{"compound": "monoclinic Mg₂V₃O₈", "space_group": "C2/m, monoclinic", "method": "MACE-MPA-0 (machine-learned potential)", "bulk modulus [GPa]": 84}
{"compound": "monoclinic Co₂F₅", "space_group": "Cc, monoclinic", "method": "r²SCAN+U", "bulk modulus [GPa]": 61}